Ca3MgO4 [Cmmm], interstitial Mg, in the growth that favours it most by r2SCAN with HSE06 band edges (remark: further charges may be stable) => formation energy with Fermi level at valence band top (charge +2) -4.23 eV
monoclinic Ga4MgO7 [C2/c, No. 15], vacant magnesium site (Va_Mg), at the defect's most favorable μ limit by r2SCAN with HSE06 band edges (remark: further charges may be stable) => formation energy with Fermi level at valence band top (charge +4) 3.77 eV, formation energy with Fermi level at valence band top (charge +3) 3.09 eV, formation energy with Fermi level at valence band top (charge +2) 2.89 eV, formation energy with Fermi level at valence band top (charge +1) 4.18 eV, formation energy with Fermi level at valence band top (charge 0) 5.48 eV, formation energy with Fermi level at valence band top (charge -1) 6.93 eV
cubic Ba2O6SbSc [Fm-3m, No. 225], potassium substituting for barium (K_Ba), at the defect's most favorable μ limit by r2SCAN with HSE06 band edges (remark: further charges may be stable) => formation energy with Fermi level at valence band top (charge +1) 1.92 eV, formation energy with Fermi level at valence band top (charge 0) 1.32 eV, formation energy with Fermi level at valence band top (charge -1) 1.85 eV
triclinic S3Sb2 [P-1, No. 2], fluorine substituting for sulfur (F_S), 2i, frac. coords. 0.06 0.09 0.38, growth conditions minimizing the defect's E_form by r2SCAN+rVV10 with HSE06 band edges => formation energy with Fermi level at valence band top (charge +1) -0.47 eV, formation energy with Fermi level at valence band top (charge 0) 0.94 eV, formation energy with Fermi level at valence band top (charge -1) 2.54 eV
KF·2H2O [Pmc21], K vacancy, in the growth that favours it most by r2SCAN+rVV10 with HSE06 band edges (remark: further charges may be stable) => formation energy with Fermi level at valence band top (charge 0) 2.05 eV, formation energy with Fermi level at valence band top (charge -1) 4.93 eV
cubic ordered GaAs0.25P0.75 [P-43m, No. 215], oxygen substituting for phosphorus (O_P), at the defect's most favorable μ limit by r2SCAN with HSE06 band edges => formation energy with Fermi level at valence band top (charge +1) 1.26 eV, formation energy with Fermi level at valence band top (charge 0) 2.53 eV, formation energy with Fermi level at valence band top (charge -1) 3.42 eV
andalusite (Al2O5Si), vacant silicon site (Va_Si), at the defect's most favorable μ limit by r2SCAN with HSE06 band edges (remark: further charges may be stable) => formation energy with Fermi level at valence band top (charge -4) 22.49 eV
In4As3P [P-43m], O on As's site, in the growth that favours it most by r2SCAN+rVV10 with HSE06 band edges => formation energy with Fermi level at valence band top (charge +1) 1.15 eV, formation energy with Fermi level at valence band top (charge 0) 1.80 eV, formation energy with Fermi level at valence band top (charge -1) 3.04 eV
tetragonal BeHgTe2 [I-42d, No. 122], nitrogen substituting for tellurium (N_Te), at the defect's most favorable μ limit by r2SCAN+rVV10 with HSE06 band edges => formation energy with Fermi level at valence band top (charge +1) 4.10 eV, formation energy with Fermi level at valence band top (charge 0) 3.77 eV, formation energy with Fermi level at valence band top (charge -1) 3.80 eV
alpha-HfO8W2, fluorine substituting for oxygen (F_O), lattice site 4a (0.48 0.48 0.48), growth environment most favourable for its incorporation by r2SCAN with HSE06 band edges (remark: further charges may be stable) => formation energy with Fermi level at valence band top (charge +1) -2.95 eV, formation energy with Fermi level at valence band top (charge 0) 1.10 eV
orthorhombic F6SrZr [Cmme, No. 67], thulium substituting for strontium (Tm_Sr), at the defect's most favorable μ limit by r2SCAN with HSE06 band edges (remark: further charges may be stable) => formation energy with Fermi level at valence band top (charge +1) -5.69 eV
BiMgVO5 [P21/c], Bi on Mg's site, in the growth that favours it most by r2SCAN with HSE06 band edges (remark: further charges may be stable) => formation energy with Fermi level at valence band top (charge +1) -1.91 eV, formation energy with Fermi level at valence band top (charge 0) 2.23 eV
BiScO4 [Cmmm], interstitial H, in equilibrium with the phases into which the crystal would decompose by r2SCAN with HSE06 band edges => formation energy with Fermi level at valence band top (charge +1) -1.20 eV, formation energy with Fermi level at valence band top (charge 0) 0.53 eV
rhombohedral Al6Ge5 [R-3c, No. 167], gallium substituting for germanium (Ga_Ge), Wyckoff position 18e (0.35, 0, 0.25), at the chemical potential limit most favorable to the defect by r2SCAN with HSE06 band edges => formation energy with Fermi level at valence band top (charge 0) 0.63 eV, formation energy with Fermi level at valence band top (charge -1) 0.63 eV
trigonal BBrO3Pb2 [P321, No. 150], silicon substituting for boron (Si_B), at the defect's most favorable μ limit by r2SCAN with HSE06 band edges => formation energy with Fermi level at valence band top (charge +1) -0.72 eV, formation energy with Fermi level at valence band top (charge 0) 2.73 eV, formation energy with Fermi level at valence band top (charge -1) 5.73 eV
orthorhombic BiCCaFO4 [Pcca, No. 54], antisite fluorine on the oxygen sublattice (F_O), Wyckoff position 4d (0.25, 0, 0.0), growth conditions most favorable for the defect by r2SCAN with HSE06 band edges (remark: The perfect crystal gains by a distortion that a defect or a carrier set off in another calculation, so it is probably unstable at 0 K, and these numbers are for the undistorted form) => formation energy with Fermi level at valence band top (charge +1) -2.32 eV, formation energy with Fermi level at valence band top (charge -1) 5.31 eV
brownmillerite GaO5ScSr2, magnesium substituting for scandium (Mg_Sc), at the defect's most favorable μ limit by r2SCAN with HSE06 band edges (remark: further charges may be stable) => formation energy with Fermi level at valence band top (charge +1) 1.06 eV, formation energy with Fermi level at valence band top (charge -1) 1.90 eV
orthorhombic As2InK2Li [Cmce, No. 64], tin substituting for indium (Sn_In), at the defect's most favorable μ limit by r2SCAN+rVV10 with HSE06 band edges => formation energy with Fermi level at valence band top (charge +1) -0.55 eV, formation energy with Fermi level at valence band top (charge 0) 0.77 eV, formation energy with Fermi level at valence band top (charge -1) 2.33 eV
monoclinic S4SiTl4 [Cc, No. 9], chlorine substituting for sulfur (Cl_S), lattice site 4a (0.35 0.35 0.63), growth environment most favourable for its incorporation by r2SCAN+rVV10 with HSE06 band edges (remark: further charges may be stable) => formation energy with Fermi level at valence band top (charge +1) -0.81 eV, formation energy with Fermi level at valence band top (charge -1) 2.90 eV
scheelite-type MoO4Sr, carbon substituting for oxygen (C_O), at the defect's most favorable μ limit by r2SCAN with HSE06 band edges (remark: further charges may be stable) => formation energy with Fermi level at valence band top (charge -2) 12.52 eV
monoclinic As2SSe2 [C2/m, No. 12], antisite selenium on the arsenic sublattice (Se_As), 4i, frac. coords. 0.11 0 0.42, growth conditions minimizing the defect's E_form by r2SCAN+rVV10 with HSE06 band edges => formation energy with Fermi level at valence band top (charge +1) 0.30 eV, formation energy with Fermi level at valence band top (charge 0) 0.68 eV, formation energy with Fermi level at valence band top (charge -1) 1.16 eV, formation energy with Fermi level at valence band top (charge -2) 2.00 eV, formation energy with Fermi level at valence band top (charge -3) 2.54 eV
trigonal Mg2O3Zn [P-3m1, No. 164], chlorine substituting for oxygen (Cl_O), defect at 2d (1/3, 2/3, 0.83), optimal synthesis conditions for its formation by r2SCAN with HSE06 band edges => formation energy with Fermi level at valence band top (charge +1) -0.35 eV, formation energy with Fermi level at valence band top (charge 0) 4.59 eV
triclinic Hf2N2O [P1, No. 1], vacant hafnium site (Va_Hf), lattice site 1a (0.3 0.04 0.75), growth environment most favourable for its incorporation by r2SCAN with HSE06 band edges (remark: further charges may be stable) => formation energy with Fermi level at valence band top (charge +2) 4.47 eV, formation energy with Fermi level at valence band top (charge +1) 5.88 eV, formation energy with Fermi level at valence band top (charge 0) 7.99 eV, formation energy with Fermi level at valence band top (charge -2) 10.36 eV, formation energy with Fermi level at valence band top (charge -4) 12.38 eV
orthorhombic GaNOZn [Pca21, No. 29], vacant gallium site (Va_Ga), equilibrated with the crystal's decomposition phases by r2SCAN with HSE06 band edges (remark: further charges may be stable) => formation energy with Fermi level at valence band top (charge +3) 3.15 eV, formation energy with Fermi level at valence band top (charge +2) 4.41 eV, formation energy with Fermi level at valence band top (charge +1) 5.22 eV, formation energy with Fermi level at valence band top (charge 0) 6.83 eV, formation energy with Fermi level at valence band top (charge -1) 8.43 eV, formation energy with Fermi level at valence band top (charge -2) 10.80 eV
rhombohedral B6BrK3O10 [R3m, No. 160], silicon substituting for boron (Si_B), 9b (0.25 0.75 0.34), allowed μi giving the lowest defect E_form by r2SCAN with HSE06 band edges => formation energy with Fermi level at valence band top (charge +1) -2.34 eV, formation energy with Fermi level at valence band top (charge 0) 2.82 eV, formation energy with Fermi level at valence band top (charge -1) 7.69 eV
rhombohedral CaO6Y2Zr [R3, No. 146], antisite yttrium on the zirconium sublattice (Y_Zr), at the defect's most favorable μ limit by r2SCAN with HSE06 band edges (remark: further charges may be stable) => formation energy with Fermi level at valence band top (charge +1) 2.12 eV, formation energy with Fermi level at valence band top (charge 0) 1.64 eV, formation energy with Fermi level at valence band top (charge -1) 2.83 eV
rhombohedral GeSb2Te4 [R3m, No. 160], tellurium self-interstitial (Te_i), at the defect's most favorable μ limit by r2SCAN+rVV10 with HSE06 band edges => formation energy with Fermi level at valence band top (charge +2) 2.66 eV, formation energy with Fermi level at valence band top (charge +1) 2.60 eV, formation energy with Fermi level at valence band top (charge 0) 2.55 eV, formation energy with Fermi level at valence band top (charge -2) 4.20 eV
Ga7AlP8 [F-43m], Mg on Ga's site, site 24g at 0.0 0.25 0.25, in the growth that favours it most by r2SCAN with HSE06 band edges => formation energy with Fermi level at valence band top (charge 0) 1.50 eV, formation energy with Fermi level at valence band top (charge -1) 1.57 eV
monoclinic CaCdSe4Sn2 [P2/m, No. 10], antimony substituting for tin (Sb_Sn), 1g site at (0.5, 0, 0.5), under growth conditions most favorable to the defect by r2SCAN+rVV10 with HSE06 band edges => formation energy with Fermi level at valence band top (charge +1) 0.10 eV, formation energy with Fermi level at valence band top (charge 0) 0.37 eV
orthorhombic Ba2BiInS5 [Cmc21, No. 36], potassium substituting for barium (K_Ba), lattice site 4a (0 0.13 0.37), growth environment most favourable for its incorporation by r2SCAN+rVV10 with HSE06 band edges (remark: further charges may be stable) => formation energy with Fermi level at valence band top (charge +1) 0.70 eV, formation energy with Fermi level at valence band top (charge -1) 1.20 eV
wolframite-type O4ScTa, vacant tantalum site (Va_Ta), at the defect's most favorable μ limit by r2SCAN with HSE06 band edges (remark: further charges may be stable) => formation energy with Fermi level at valence band top (charge 0) 7.61 eV, formation energy with Fermi level at valence band top (charge -1) 9.78 eV, formation energy with Fermi level at valence band top (charge -2) 12.19 eV, formation energy with Fermi level at valence band top (charge -3) 15.03 eV, formation energy with Fermi level at valence band top (charge -4) 17.43 eV, formation energy with Fermi level at valence band top (charge -5) 19.93 eV
trigonal AlSe3Si [P-31m, No. 162], arsenic substituting for selenium (As_Se), at the defect's most favorable μ limit by r2SCAN+rVV10 with HSE06 band edges => formation energy with Fermi level at valence band top (charge +1) 0.78 eV, formation energy with Fermi level at valence band top (charge 0) 1.50 eV, formation energy with Fermi level at valence band top (charge -1) 2.50 eV